DFT results

V8FeNi7Cu8 (Pm) by DFT (r2SCAN) => unit cell volume 278.6 Å³, number of atoms in the cell 24
Rb2NaCe3S6 (C2/m) by DFT (PBEsol) => unit cell volume (Z = 2) 654.0 Å³
SrCu2Cd (R-3m) by MACE-MPA-0 (machine-learned potential) => unit cell volume (hexagonal axes) 281.5 Å³, number of atoms in the cell 12, volume per atom 23.46 Å³
Li2SO4 (P63/m) by r²SCAN+rVV10 => unit cell volume 510.3 Å³, number of formula units Z 6, volume per atom 12.15 Å³
PtAgO2 (P2/m) by DFT-LDA => unit cell volume (Z = 2) 103.7 Å³, volume per atom 12.97 Å³
SiSn (R-3m) by TPSS => unit cell volume (hexagonal axes) 331.8 Å³, number of atoms in the cell 12
Rb2SbClF6 (C2/m) by DFT (r2SCAN) => unit cell volume 456.4 Å³, number of formula units Z 2
SnSiS2Se2 (Pm) by PET-OMat-S+D3(BJ) (machine-learned potential) => unit cell volume 133.5 Å³, number of formula units Z 1
Rb2Sr2TeO6 (C2/m) by DFT (r2SCAN) => unit cell volume 420.4 Å³, number of formula units Z 2
ScZnAlO4 (R3m) by PET-OMat-S (machine-learned potential) => unit cell volume (hexagonal axes, Z = 3) 233.9 Å³
rock-salt SrSe (Fm-3m) by revPBE+D3 => unit cell volume (8 atoms) 238.3 Å³
Rb2Al2PbSn (P4mm) by DFT (PBEsol) => unit cell volume 192.5 Å³, number of formula units Z 1, volume per atom 32.09 Å³
LiAg7Cd4Ge4S16 (P1) by r²SCANh => unit cell volume 728.6 Å³, number of formula units Z 1
In5GaN5As (P3m1) by vdW-DF2 => unit cell volume (Z = 1) 221.3 Å³
CuMn2WO6 (P1) by r²SCAN+U+rVV10 => unit cell volume (10 atoms) 111.9 Å³
ZrPtSe2Te2 (C2/m) by rVV10 => unit cell volume 313.3 Å³, number of atoms in the cell 12
AlN (F-43m) by HSE06+D3 => unit cell volume (Z = 4) 81.36 Å³
HfBe2C2 (P-3m1) by DFT (r2SCAN) => unit cell volume 46.00 Å³, number of formula units Z 1
Sc5AlN6 (R32) by DFT (PBEsol) => unit cell volume (hexagonal axes, Z = 3) 455.4 Å³
Pa2CuAu3 (P6/mmm) by DFT (r2SCAN) => unit cell volume (Z = 2) 241.2 Å³, volume per atom 20.10 Å³
Y5Ir2Pb (I4/mcm) by r²SCAN+rVV10 => unit cell volume (32 atoms) 813.4 Å³
Al2B4P3N3 (C2) by MACE-MPA-0 (machine-learned potential) => unit cell volume (24 atoms) 254.6 Å³
Zn2Al (I4/mmm) by SevenNet-0 (machine-learned potential) (remark: doubtful: it relaxed to a cell whose proportions differ from the given one's by over 8%) => unit cell volume (Z = 2) 95.78 Å³
Sc2Ge2Se7 (C2/m) by MACE-MPA-0 (machine-learned potential) => unit cell volume (22 atoms) 625.1 Å³